At the r2SCAN level, the gallium-lanthanum pair (Ga_Hf–La_Hf) in HfZrO₄ (No. 7) (atomically ordered alloy) (remark: the host may rearrange around Ga_Hf–La_Hf(0)) shows a metastable transition level above valence band (0/-1) of 0.90 eV.